compound; space group; functional; result
Rb2TcIBr5; I4mm; r2SCAN+rVV10; sizes of spin moments (with spin-orbit coupling, Tc) 2.20 μB
Ba₂CrS₆Ta; Fm3̄m, #225; r2SCAN meta-GGA; sizes of spin moments (with spin-orbit coupling, Cr) 2.66 μB